Calculated properties

Formula  Space group  Theory  Result
α-Al₃Y  -  r2SCAN  Y 4d electron count per atom (filled states) 2.4; EF-referenced center of mass of the occupied Y 4d partial DOS -2.12 eV; Al 3p electron count per atom (filled states) 2.1; EF-referenced center of mass of the occupied Al 3p partial DOS -3.21 eV
HgCs₂F₆  No. 186  r2SCAN  Cs 5p electron count per atom (filled states) 6.0; band center ε_5p − E_VBM of occupied Cs states -4.57 eV; Hg 5d electron count per atom (filled states) 9.3; band center ε_5d − E_VBM of occupied Hg states -5.53 eV; F 2p electron count per atom (filled states) 5.6; band center ε_2p − E_VBM of occupied F states -1.67 eV
InTlPo₂  No. 140  r²SCAN+rVV10  Tl 6s electron count per atom (filled states) 1.9; band center ε_6s − E_VBM of occupied Tl states -5.20 eV; Tl 6p electron count per atom (filled states) 1.1; band center ε_6p − E_VBM of occupied Tl states -3.62 eV; In 5s electron count per atom (filled states) 1.2; band center ε_5s − E_VBM of occupied In states -5.48 eV
C₁₅H₇F₃N₂OS  No. 2  r²SCAN+rVV10  C 2p electron count per atom (filled states) 2.6; band center ε_2p − E_VBM of occupied C states -4.91 eV; H 1s electron count per atom (filled states) 0.7; band center ε_1s − E_VBM of occupied H states -5.62 eV; O 2p electron count per atom (filled states) 4.3; band center ε_2p − E_VBM of occupied O states -4.88 eV
AlZn₃Sc₂  No. 194  r2SCAN  Sc 3d electron count per atom (filled states) 2.1; EF-referenced center of mass of the occupied Sc 3d partial DOS -1.51 eV; Zn 3d electron count per atom (filled states) 9.9; EF-referenced center of mass of the occupied Zn 3d partial DOS -7.54 eV; Al 3p electron count per atom (filled states) 3.3; EF-referenced center of mass of the occupied Al 3p partial DOS -3.03 eV
cubic Laves phase Al₂Eu  -  r2SCAN  Eu 5d electron count per atom (filled states) 1.9; EF-referenced center of mass of the occupied Eu 5d partial DOS -2.25 eV; Eu 4f electron count per atom (filled states) 6.8; EF-referenced center of mass of the occupied Eu 4f partial DOS -0.42 eV; Al 3p electron count per atom (filled states) 2.0; EF-referenced center of mass of the occupied Al 3p partial DOS -2.76 eV
Bi₄AuRh₃Sr₂  No. 115  r²SCAN+rVV10  Bi 6p electron count per atom (filled states) 3.5; EF-referenced center of mass of the occupied Bi 6p partial DOS -3.31 eV
Al₆AgPd₅  No. 10  r2SCAN  Pd 4d electron count per atom (filled states) 9.4; EF-referenced center of mass of the occupied Pd 4d partial DOS -4.13 eV; Ag 4d electron count per atom (filled states) 9.7; EF-referenced center of mass of the occupied Ag 4d partial DOS -6.30 eV; Al 3p electron count per atom (filled states) 2.2; EF-referenced center of mass of the occupied Al 3p partial DOS -4.32 eV
HoHO  No. 216  r2SCAN  Ho 5d electron count per atom (filled states) 1.4; band center ε_5d − E_VBM of occupied Ho states -2.58 eV; O 2p electron count per atom (filled states) 4.9; band center ε_2p − E_VBM of occupied O states -2.34 eV; H 1s electron count per atom (filled states) 1.2; band center ε_1s − E_VBM of occupied H states -1.85 eV
Ni3Cu2  R-3m  r2SCAN  Ni 3d electron count per atom (filled states) 8.8; EF-referenced center of mass of the occupied Ni 3d partial DOS -2.20 eV; Cu 3d electron count per atom (filled states) 9.8; EF-referenced center of mass of the occupied Cu 3d partial DOS -3.04 eV
BaCuP2O7  P-1  r2SCAN  Ba 5p electron count per atom (filled states) 6.0; band center ε_5p − E_VBM of occupied Ba states -10.55 eV; Cu 3d electron count per atom (filled states) 9.2; band center ε_3d − E_VBM of occupied Cu states -1.68 eV; P 3p electron count per atom (filled states) 1.1; band center ε_3p − E_VBM of occupied P states -5.69 eV
GaPd₄Ca₂Sb₃  No. 115  r2SCAN  Pd 4d electron count per atom (filled states) 9.4; EF-referenced center of mass of the occupied Pd 4d partial DOS -3.46 eV; Ga 4s electron count per atom (filled states) 1.4; EF-referenced center of mass of the occupied Ga 4s partial DOS -6.32 eV; Ga 4p electron count per atom (filled states) 2.3; EF-referenced center of mass of the occupied Ga 4p partial DOS -3.08 eV
Pt₃Ge  No. 12  r2SCAN  Pt 5d electron count per atom (filled states) 9.0; EF-referenced center of mass of the occupied Pt 5d partial DOS -3.57 eV; Ge 4s electron count per atom (filled states) 1.5; EF-referenced center of mass of the occupied Ge 4s partial DOS -9.75 eV; Ge 4p electron count per atom (filled states) 2.6; EF-referenced center of mass of the occupied Ge 4p partial DOS -5.57 eV
C26H24MnN6O2S2  P-1  r²SCAN+rVV10  C 2p electron count per atom (filled states) 2.7; band center ε_2p − E_VBM of occupied C states -5.99 eV; O 2p electron count per atom (filled states) 4.6; band center ε_2p − E_VBM of occupied O states -4.56 eV; S 3p electron count per atom (filled states) 4.3; band center ε_3p − E_VBM of occupied S states -3.25 eV
Ca4Nb2O9  P1  r2SCAN  Nb 4d electron count per atom (filled states) 2.6; band center ε_4d − E_VBM of occupied Nb states -3.44 eV; O 2p electron count per atom (filled states) 5.1; band center ε_2p − E_VBM of occupied O states -1.89 eV
PaPdPbSe₃  No. 11  r²SCAN+rVV10  Pa 5f electron count per atom (filled states) 1.8; band center ε_5f − E_VBM of occupied Pa states -1.08 eV; Se 4p electron count per atom (filled states) 4.4; band center ε_4p − E_VBM of occupied Se states -3.53 eV
In₃Y₄  No. 148  r2SCAN  Y 4d electron count per atom (filled states) 2.0; EF-referenced center of mass of the occupied Y 4d partial DOS -1.59 eV; In 5s electron count per atom (filled states) 1.2; EF-referenced center of mass of the occupied In 5s partial DOS -5.68 eV; In 5p electron count per atom (filled states) 2.4; EF-referenced center of mass of the occupied In 5p partial DOS -1.77 eV
K₃GdB₂O₆  No. 58  r2SCAN  B 2p electron count per atom (filled states) 1.1; band center ε_2p − E_VBM of occupied B states -4.15 eV; O 2p electron count per atom (filled states) 5.0; band center ε_2p − E_VBM of occupied O states -2.50 eV
Sr₂GeTe₄  No. 40  r²SCAN+rVV10  Ge 4s electron count per atom (filled states) 1.4; band center ε_4s − E_VBM of occupied Ge states -8.95 eV; Ge 4p electron count per atom (filled states) 2.5; Te 5s electron count per atom (filled states) 1.8; band center ε_5s − E_VBM of occupied Te states -10.24 eV; Te 5p electron count per atom (filled states) 4.8
UY₃Rb₄Se₈  No. 166  r²SCAN+rVV10  Se 4p electron count per atom (filled states) 4.9; band center ε_4p − E_VBM of occupied Se states -3.48 eV
In₃MgLa₁₂  No. 123  r2SCAN  In 5p electron count per atom (filled states) 2.1; EF-referenced center of mass of the occupied In 5p partial DOS -1.20 eV
Zr₂YGdSb₂  No. 107  r²SCAN+rVV10  Gd 5d electron count per atom (filled states) 2.3; EF-referenced center of mass of the occupied Gd 5d partial DOS -2.16 eV; Gd 4f electron count per atom (filled states) 7.0; EF-referenced center of mass of the occupied Gd 4f partial DOS -5.63 eV; Y 4d electron count per atom (filled states) 2.2; EF-referenced center of mass of the occupied Y 4d partial DOS -2.11 eV
GaAgBa₂  No. 123  r2SCAN  Ba 5p electron count per atom (filled states) 6.0; EF-referenced center of mass of the occupied Ba 5p partial DOS -14.06 eV; Ag 4d electron count per atom (filled states) 9.9; EF-referenced center of mass of the occupied Ag 4d partial DOS -4.74 eV; Ga 4s electron count per atom (filled states) 1.7; EF-referenced center of mass of the occupied Ga 4s partial DOS -5.55 eV
SnGaZr₄N₂  No. 187  r2SCAN  Zr 4d electron count per atom (filled states) 2.8; EF-referenced center of mass of the occupied Zr 4d partial DOS -2.97 eV; Ga 4s electron count per atom (filled states) 1.2; EF-referenced center of mass of the occupied Ga 4s partial DOS -6.19 eV; Ga 4p electron count per atom (filled states) 2.2; EF-referenced center of mass of the occupied Ga 4p partial DOS -2.38 eV
Ga₅TlI₆  No. 12  r²SCAN+rVV10  I 5p electron count per atom (filled states) 5.1; band center ε_5p − E_VBM of occupied I states -2.70 eV
YTl₂LiBr₆  No. 14  r²SCAN+rVV10  Tl 6s electron count per atom (filled states) 2.0; band center ε_6s − E_VBM of occupied Tl states -3.21 eV; Tl 6p electron count per atom (filled states) 0.8; Y 4d electron count per atom (filled states) 1.7; Br 4p electron count per atom (filled states) 5.4; band center ε_4p − E_VBM of occupied Br states -1.64 eV
Y3ZnGa12  P4/mmm  r2SCAN  Y 4d electron count per atom (filled states) 2.4; EF-referenced center of mass of the occupied Y 4d partial DOS -2.70 eV; Zn 3d electron count per atom (filled states) 9.9; EF-referenced center of mass of the occupied Zn 3d partial DOS -7.99 eV; Ga 4s electron count per atom (filled states) 1.1; EF-referenced center of mass of the occupied Ga 4s partial DOS -6.01 eV
CrAu6Zn  P4/mmm  r2SCAN  Cr 3d electron count per atom (filled states) 5.0; EF-referenced center of mass of the occupied Cr 3d partial DOS -1.44 eV; Au 5d electron count per atom (filled states) 9.7; EF-referenced center of mass of the occupied Au 5d partial DOS -4.70 eV; Zn 3d electron count per atom (filled states) 10; EF-referenced center of mass of the occupied Zn 3d partial DOS -7.82 eV
Ru₄NdP₁₂  No. 204  r2SCAN  Nd 5d electron count per atom (filled states) 2.1; EF-referenced center of mass of the occupied Nd 5d partial DOS -3.96 eV; Ru 4d electron count per atom (filled states) 7.4; EF-referenced center of mass of the occupied Ru 4d partial DOS -2.46 eV; P 3p electron count per atom (filled states) 3.4; EF-referenced center of mass of the occupied P 3p partial DOS -3.95 eV
NiZrGe₂  No. 129  r2SCAN  Zr 4d electron count per atom (filled states) 3.2; EF-referenced center of mass of the occupied Zr 4d partial DOS -2.40 eV; Ni 3d electron count per atom (filled states) 8.8; EF-referenced center of mass of the occupied Ni 3d partial DOS -2.40 eV; Ge 4s electron count per atom (filled states) 1.4; EF-referenced center of mass of the occupied Ge 4s partial DOS -8.88 eV
In₆Ir  No. 123  r2SCAN  Ir 5d electron count per atom (filled states) 8.2; EF-referenced center of mass of the occupied Ir 5d partial DOS -2.65 eV; In 5s electron count per atom (filled states) 1.2; EF-referenced center of mass of the occupied In 5s partial DOS -5.12 eV; In 5p electron count per atom (filled states) 1.8; EF-referenced center of mass of the occupied In 5p partial DOS -3.81 eV
Al₂PrSi₂  No. 164  r2SCAN  Pr 5d electron count per atom (filled states) 2.3; EF-referenced center of mass of the occupied Pr 5d partial DOS -2.77 eV; Al 3p electron count per atom (filled states) 1.9; EF-referenced center of mass of the occupied Al 3p partial DOS -4.75 eV; Si 3p electron count per atom (filled states) 3.1; EF-referenced center of mass of the occupied Si 3p partial DOS -3.32 eV